Computed values

Ba2CoWO6 (Fm-3m) by PBEsol+U+V (U and V by linear response) -> largest moment of an atom by PBEsol+U+V 2.65 μB
K3NaFeCl6 (P21/m), element: Fe by PBEsol+U+V (U and V by linear response) -> largest moment of an atom by PBEsol+U+V 3.56 μB
orthorhombic manganese ferrite (MnFe2O4) (Imma), element: Mn by PBEsol+U+V (U and V by linear response) -> largest moment of an atom by PBEsol+U+V 4.15 μB
monoclinic FePS4 (C2/m), element: Fe by PBEsol+U+V (U and V by linear response) -> largest moment of an atom by PBEsol+U+V 3.76 μB
rhombohedral barium manganese carbonate (BaMn(CO3)2) (R-3) by PBEsol+U+V (U and V by linear response) -> largest moment of an atom by PBEsol+U+V 4.27 μB
LuVO3 perovskite, element: V by PBEsol+U+V (U and V by linear response) -> largest moment of an atom by PBEsol+U+V 1.53 μB
rhombohedral HgNiBr4 (R-3m), element: Ni by PBEsol+U+V (U and V by linear response) -> largest moment of an atom by PBEsol+U+V 1.64 μB
tetragonal CuMnF4 (I4/mcm), element: Mn by PBEsol+U+V (U and V by linear response) -> largest moment of an atom by PBEsol+U+V 4.35 μB